DFT results

With HSE, we obtain for a N substitutional on O (NO) in Sr3Al3Ge2SbO14 (space group P321) (6g (0.16, 0.7, 0.33)) a transition level above valence band (+2/+1) of 1.25 eV, a transition level below conduction band (+2/+1) of 4.22 eV, a transition level above valence band (+1/0) of 1.48 eV, a transition level below conduction band (+1/0) of 3.99 eV, a transition level above valence band (0/-1) of 2.56 eV and a transition level below conduction band (0/-1) of 2.90 eV.
Calculations on As vacancy in Ga8SbAs7 (space group F-43m) (site 24g at 0.0 0.25 0.25) with DD-RSH-CAM (remark: further charges may be stable) yield a transition level above valence band (+1/0) of 1.02 eV and a transition level below conduction band (+1/0) of 0.00 eV.
Calculations on a complex of a Ti substitutional on Ga and a Ca substitutional on Ga (TiGa–CaGa) in beta-Ga2O3 with HSE yield a transition level above valence band (+1/0) of 0.48 eV and a transition level below conduction band (+1/0) of 3.70 eV.
Calculations on interstitial Au in amorphous Si2N2O (mean over sites) with HSE (remark: this method failed its lab check in oxides; a learned potential made the glass; often metastable; the carrier often lies away from the defect) yield a transition level above valence band (+2/+1) of -0.15 eV and a transition level below conduction band (+2/+1) of 4.84 eV.
Calculations on a H interstitial defect (H(i)) in monoclinic LaTaO4 with r²SCAN with HSE06 band edges yield a transition level above valence band (+1/-1) of 4.11 eV and a transition level below conduction band (+1/-1) of 0.92 eV.
With r²SCAN+rVV10 with HSE06 band edges, we obtain for a S-on-In antisite (SIn) in BiInS3 (space group P2_1/m) a transition level above valence band (+1/0) of 0.79 eV, a transition level below conduction band (+1/0) of 1.17 eV, a transition level above valence band (0/-1) of 1.05 eV and a transition level below conduction band (0/-1) of 0.91 eV.
Calculations on a Nb vacancy (VNb) in LaMg2NbN4 (space group Pmn2_1) with DD-RSH-CAM (remark: further charges may be stable) yield a transition level above valence band (-1/-5) of 2.96 eV and a transition level below conduction band (-1/-5) of 1.00 eV.
With HSE, we obtain for a N substitutional on S (NS) in BiInTeS2 (space group P2_1/m) (Wyckoff 2e, x = 0.95, y = 0.25, z = 0.12) a transition level above valence band (+1/0) of 0.16 eV, a transition level below conduction band (+1/0) of 1.45 eV, a transition level above valence band (0/-1) of 0.31 eV and a transition level below conduction band (0/-1) of 1.30 eV.
Calculations on a B substitutional on Si (BSi) in α-LiAlSi2O6 with r²SCAN with HSE06 band edges (remark: further charges may be stable) yield a transition level above valence band (+2/0) of 0.61 eV, a transition level below conduction band (+2/0) of 6.94 eV, a transition level above valence band (0/-1) of 1.77 eV and a transition level below conduction band (0/-1) of 5.77 eV.
With r²SCAN with HSE06 band edges, we obtain for the S self-interstitial (S(i)) in BiGaIr2S6 (space group P2_1/m) (remark: further charges may be stable) a transition level above valence band (0/-2) of 1.42 eV and a transition level below conduction band (0/-2) of 0.23 eV.
With r²SCAN with HSE06 band edges, we obtain for a F substitutional on O (FO) in Nb2O2(Se2O5)(SeO3)2 (space group Pc) (on the 2a site, fractional coordinates 0.59, 0.1, 0.33) a transition level above valence band (+1/-1) of 2.71 eV and a transition level below conduction band (+1/-1) of 1.01 eV.
With HSE, we obtain for a F substitutional on O (FO) in BaAg2O2 (space group I4_1/amd) a transition level above valence band (+1/0) of 2.15 eV, a transition level below conduction band (+1/0) of 0.91 eV, a transition level above valence band (0/-1) of 2.18 eV and a transition level below conduction band (0/-1) of 0.88 eV.
With HSE, we obtain for a N substitutional on O (NO) in Y2Mo4O15 (space group P2_1/c) (Wyckoff 4e, x = 0.26, y = 0.64, z = 0.38) (remark: further charges may be stable) a transition level above valence band (+2/+1) of 2.11 eV, a transition level below conduction band (+2/+1) of 2.69 eV, a transition level above valence band (+1/0) of 2.22 eV and a transition level below conduction band (+1/0) of 2.58 eV.
With HSE, we obtain for a Mg vacancy (VMg) in YMgInS4 (space group Imma) (remark: further charges may be stable) a transition level above valence band (+4/+2) of 0.06 eV, a transition level below conduction band (+4/+2) of 1.66 eV, a transition level above valence band (+2/0) of 0.67 eV, a transition level below conduction band (+2/0) of 1.05 eV, a transition level above valence band (0/-2) of 1.39 eV and a transition level below conduction band (0/-2) of 0.33 eV.
Calculations on a S substitutional on N (SN) in Hf3O3N2 (space group Cmcm) with DD-RSH-CAM yield a transition level above valence band (+1/-1) of 4.14 eV, a transition level below conduction band (+1/-1) of 1.27 eV, a transition level above valence band (-1/-2) of 4.73 eV, a transition level below conduction band (-1/-2) of 0.68 eV, a transition level above valence band (-2/-3) of 4.99 eV and a transition level below conduction band (-2/-3) of 0.42 eV.
Calculations on a Si substitutional on Nb (SiNb) in glassy Nb28.57O71.43 (at.%) (site-averaged) with HSE (remark: this method failed its lab check; a learned potential made the glass) yield a transition level above valence band (0/-1) of 1.09 eV and a transition level below conduction band (0/-1) of 3.22 eV.
Calculations on a Gd substitutional on Na (GdNa) in NaLuS2 (space group R-3m) with r²SCAN with HSE06 band edges (remark: further charges may be stable; 4f levels left out) yield a transition level above valence band (+2/0) of 2.99 eV and a transition level below conduction band (+2/0) of 0.29 eV.
With r²SCAN with HSE06 band edges, we obtain for interstitial Cu in CuNbS3 (space group Pnma) a transition level above valence band (+1/0) of 0.96 eV and a transition level below conduction band (+1/0) of 0.06 eV.
Calculations on a P substitutional on Se (PSe) in GaSe (space group C2/m) (4i site at (0.34, 0, 0.32)) with HSE (remark: further charges may be stable) yield a transition level above valence band (0/-1) of 0.48 eV and a transition level below conduction band (0/-1) of 1.68 eV.
Calculations on a F substitutional on Se (FSe) in AgIn3P2Se2 (space group P-4m2) with r²SCAN+rVV10 with HSE06 band edges (remark: further charges may be stable) yield a transition level above valence band (+1/-1) of 0.90 eV and a transition level below conduction band (+1/-1) of 0.04 eV.
With HSE, we obtain for a S-on-Zn antisite (SZn) in AgZnPS4 (space group Pna2_1) a transition level above valence band (+1/0) of 0.21 eV, a transition level below conduction band (+1/0) of 3.19 eV, a transition level above valence band (0/-1) of 1.77 eV, a transition level below conduction band (0/-1) of 1.62 eV, a transition level above valence band (-1/-2) of 2.03 eV and a transition level below conduction band (-1/-2) of 1.36 eV.
With HSE, we obtain for Ru on Mg's site in LiMg2RuH7 (space group P63/mmc) (remark: further charges may be stable) a transition level above valence band (0/-1) of 3.23 eV, a transition level below conduction band (0/-1) of 1.31 eV, a transition level above valence band (-1/-2) of 3.55 eV, a transition level below conduction band (-1/-2) of 0.99 eV, a transition level above valence band (-2/-3) of 4.03 eV and a transition level below conduction band (-2/-3) of 0.52 eV.
Calculations on a Nb substitutional on W (NbW) in Lu2WO6 (space group P2_12_12_1) with DD-RSH-CAM yield a transition level above valence band (0/-1) of 2.11 eV and a transition level below conduction band (0/-1) of 4.04 eV.
Calculations on a Zr substitutional on Pr (ZrPr) in Pr5Si2O8(SeO3)3F (space group P-1) (2i site at (0.35, 0.47, 0.26)) with r²SCAN with HSE06 band edges (remark: 4f levels left out) yield a transition level above valence band (+1/-1) of 3.37 eV and a transition level below conduction band (+1/-1) of 2.21 eV.